DFT results

We ran r2SCAN+rVV10 on Pb4AsP3 in P-1 and found that its total spin moment is 0.00 μB per formula unit.